Computed values

When Al2RhV2 [I4/mmm] is calculated with r2SCAN meta-GGA, the main component Vzz of the EFG tensor at V is 3.95 ×10²¹ V/m², the EFG asymmetry (V) is 0.00, the modulus of the vanadium nuclear quadrupole coupling e²Qq/h is 4.97 MHz, the highest V NQR frequency is 1.07 MHz, the main component Vzz of the EFG tensor at Rh is -6.20 ×10²¹ V/m² and the EFG asymmetry (Rh) is 0.00.
When RbNaPuF6 [P-31c] is calculated with r2SCAN+U, the Pu-site μ_spin magnitude (incl. SOC) is 3.36 μB and the net spin magnetisation including spin-orbit coupling is 3.86 μB per formula unit.
We ran r2SCAN+rVV10 on Na5H29I2O24 [P-1] and found that its bulk modulus K is 24 GPa.
When Ba on Rb's site in Rb2WO4 [C2/m] (site 4i at 0.01 0 0.24) is calculated with r2SCAN with HSE06 band edges (remark: further charges may be stable), the unpaired-electron count n_unp at a net charge of +1 is 0.00 and the unpaired-electron count n_unp at a net charge of 0 is 1.
When nitrogen incorporated on the oxygen sublattice (N_O) in MgO4Zn3 [Cm] (2a site at (0.31, 0, 0.3)) is calculated with r2SCAN with HSE06 band edges, the ZPL for capture of a valence-band hole (initial charge state -1) is 1.83 eV, the E_rel (h⁺ capture at q = -1) is 0.52 eV, the ⟨ħω⟩ (h⁺ capture, initial q = -1) is 47 meV, the Huang–Rhys factor (lower bound) for hole capture in the -1 charge state is 11.0, the crossing-point barrier for nonradiative multiphonon hole capture by the center in charge state -1 is 0.84 eV and the photoluminescence peak energy for radiative recombination of a valence-band hole with the defect in charge state -1 is 1.32 eV.
We ran r2SCAN meta-GGA on Ag2S4SiSn [Pmn21] and found that its Pugh's ductility index (B/G) is 3.21, its vl is 3.78 km/s, its transverse elastic wave velocity vt is 1.77 km/s, its average elastic wave velocity vm is 2.00 km/s, its Debye temperature TD is 210 K and its lower limit of lattice thermal conductivity is 0.51 W m-1 K-1.
When Cu3AsSe4 [P-43m] is calculated with r2SCAN meta-GGA, the main component Vzz of the EFG tensor at Cu is 3.01 ×10²¹ V/m², the EFG asymmetry (Cu) is 0.00, the modulus of the copper nuclear quadrupole coupling e²Qq/h is 16.0 MHz, the highest Cu NQR frequency is 8.00 MHz, the main component Vzz of the EFG tensor at As is 0.00 ×10²¹ V/m² and the main component Vzz of the EFG tensor at Se is 38.0 ×10²¹ V/m².
We ran r2SCAN+rVV10 on H6O6P3Yb [C2/m] and found that its ΔHf is -1.54 eV/atom.
When Au2LaZn2 [I4/mmm] (uniaxial strain ∥ [001]: +0.5%) is calculated with MACE-MPA-0 (machine-learned potential) (remark: without LO-TO splitting), the top zone-centre optical mode is 141 cm⁻¹.
When Rb2PtH6 [Fm-3m] is calculated with r2SCAN meta-GGA, the energy above the convex hull is 0.0 meV per atom, the atomisation energy per atom is 2.83 eV/atom, the crystallographic density Dx is 4.02 g/cm^3 and the SOC-corrected formation energy is -0.476 eV/atom.
We ran r2SCAN meta-GGA on InIr4Ti5 [P4/mmm] and found that its real dielectric function ε1(633 nm) is 15 and its ε2 at 633 nm is 25.
We ran HSE06+SOC on free carriers (electrons) in CH4N3Rb [Pnma] and found that its thermoelectric power at 300 K and a carrier density of 1e+18 cm⁻³ is -674 μV K⁻¹, its thermoelectric power at 300 K and a carrier density of 1e+19 cm⁻³ is -476 μV K⁻¹, its thermoelectric power at 300 K and a carrier density of 1e+20 cm⁻³ is -278 μV K⁻¹ and its thermoelectric power at 300 K and a carrier density of 1e+21 cm⁻³ is -92 μV K⁻¹.
When Ag8Ge [I4/mmm] is calculated with r2SCAN meta-GGA, the CIELAB lightness L* is 91, the CIELAB a* (+ red, − green) is 1, the CIE b* is 4 and the colour coordinate C* (CIELAB) is 4.
We ran r2SCAN meta-GGA on AlAmO5Ra2 [P21] and found that its hole effective mass along the b axis is 45 m0.
We ran HSE06 hybrid DFT on the Ti 2p3/2 core level of Ruddlesden-Popper Sr2TiO4 [I4/mmm] and found that its BE relative to the VBM is 455.27 eV.
We ran r2SCAN meta-GGA on Ge4IrRh [C2/c] and found that its elastic stiffness constant C11 is 176 GPa, its elastic stiffness constant C12 is 130 GPa, its elastic stiffness constant C13 is 136 GPa, its elastic stiffness constant C22 is 176 GPa, its elastic stiffness constant C23 is 134 GPa and its elastic stiffness constant C33 is 172 GPa.
We ran r2SCAN+rVV10 on C20H22N2O10 [P-1] and found that its energy above the convex hull is 184 meV per atom, its atomisation energy per atom is 4.95 eV/atom and its crystallographic density Dx is 1.63 g/cm^3.
We ran r2SCAN meta-GGA on LaNi4Si4 [I4/m] and found that its modulus of the nickel nuclear quadrupole coupling e²Qq/h is 2.38 MHz, its highest Ni NQR frequency is 1.35 MHz, its main component Vzz of the EFG tensor at Si is -2.44 ×10²¹ V/m² and its EFG asymmetry (Si) is 0.69.
When Rh3Ga2Al [P4/mmm] is calculated with r2SCAN meta-GGA, the DOS near EF (about ±0.2 eV) is 0.354 states/eV per atom, the GH is 85.64 GPa, the VRH-averaged elastic modulus E is 226.5 GPa, the elastic modulus C11 is 306.4 GPa, the elastic modulus C12 is 165.5 GPa and the elastic modulus C13 is 165.7 GPa.
We ran r2SCAN meta-GGA on the (110) surface plane of AuDy2Ir [Fm-3m] and found that its vacuum work function is 3.36 eV.
We ran MACE-MPA-0+D3(BJ) (machine-learned potential) on Sr3Bi2S6 [R-3m] and found that its GH is 23.50 GPa, its VRH-averaged elastic modulus E is 58.28 GPa, its elastic modulus C11 is 89.96 GPa, its elastic modulus C12 is 25.70 GPa, its elastic modulus C13 is 23.73 GPa and its elastic modulus C33 is 38.87 GPa.
We ran r2SCAN meta-GGA on Ni3P4RuY2 [P-4m2] and found that its Y 4d partial density of states at the Fermi level per eV per Y atom is 0.22, its Ni 3d partial density of states at the Fermi level per eV per Ni atom is 0.19, its Ru 4d partial density of states at the Fermi level per eV per Ru atom is 0.49 and its P 3p partial density of states at the Fermi level per eV per P atom is 0.12.
We ran r2SCAN meta-GGA on BiSSb [P3m1] and found that its net magnetization is 0.00 Bohr magnetons per atom.
When a film of tetragonal Nb3B2(100) on orthorhombic WP2(010) is calculated with r2SCAN+rVV10, the work of separation is 3.86 J/m2, the closest atomic contact across the interface is 1.95 Å and the work function of Nb3B2 minus that of WP2 is -1.56 eV.
When C14H14N2Na2O5 [Pc] is calculated with r2SCAN+rVV10, the elastic stiffness constant C44 is 11.7 GPa, the elastic stiffness constant C55 is 7.9 GPa, the elastic stiffness constant C66 is 11.8 GPa, the elastic stiffness constant C15 is 6.9 GPa, the elastic stiffness constant C25 is -1.0 GPa and the elastic stiffness constant C35 is 0.5 GPa.
We ran r2SCAN meta-GGA on Ca2OS [Pmma] and found that its ΔHf is -2.53 eV/atom.
When Ga7LaPd5 [Imm2] is calculated with r2SCAN meta-GGA, the g(EF) is 0.37 per eV per atom.
When CoMnPtTi [F-43m] is calculated with r2SCAN meta-GGA, the saturation magnetization is 1.22 T and the degree of spin polarisation at the Fermi energy is 76 %.
We ran r2SCAN meta-GGA on H3Np [Cmc21] and found that its energy above the convex hull is 41 meV per atom, its atomisation energy per atom is 3.43 eV/atom, its crystallographic density Dx is 9.67 g/cm^3 and its SOC-corrected formation energy is -0.555 eV/atom. Measurements on H3Np (P-3c1) find a density of 9.64 g/cm³ (298 K).
When BrCl3Fr4 [Cmmm] is calculated with HSE06 hybrid DFT, the calculated direct band gap is 5.30 eV, the calculated band gap including spin-orbit coupling is 5.06 eV and the calculated min. direct gap (incl. SOC) is 5.08 eV.
We ran r2SCAN meta-GGA on MnSiTi [Pnma] and found that its ΔHf is -0.65 eV/atom.
We ran r2SCAN meta-GGA on BCr [Pnma] and found that its maximum ρλ over the transport axes is 15.0 ×10⁻¹⁶ Ω m².